Al₆CuFe₅ (space group Cmmm) / r2SCAN / B0: 136 GPa
MAX-phase CGaMn₂ / r2SCAN / B0: 165 GPa
Ba(H2PO4)2 (space group Pccn) / r2SCAN / B0: 39 GPa
MgScSn₂ (space group I4/mmm) / r2SCAN / B0: 63 GPa
Ag₂GeRb₂S₄ (space group C2/c) / r2SCAN+rVV10 / B0: 24 GPa
Sr4Zn3In (space group Pmm2) / r2SCAN / B0: 27 GPa
Pt8Si2B (space group C2/m) / r2SCAN / B0: 227 GPa
PaPt₅ (space group F-43m) / r2SCAN / B0: 239 GPa
CaFe₃Mg₄O₄₈P₁₆ (space group P-1) / r2SCAN+U / B0: 66 GPa
TiV₂ (space group I4/mmm) / r2SCAN / B0: 115 GPa
O₅Sc₂Sr₂ (space group C2/m) / r2SCAN / B0: 88 GPa
corundum-type lutetium sulfide / r2SCAN / B0: 82 GPa
Al₂CoFe (space group Pmma) / r2SCAN / B0: 138 GPa
AlO₄Ru (space group P2₁/c) / r2SCAN / B0: 235 GPa
BaCaO₈Se₂ (space group R-3) / r2SCAN / B0: 48 GPa
CrNiO₁₂V₄ (space group P1) / r2SCAN+U / B0: 77 GPa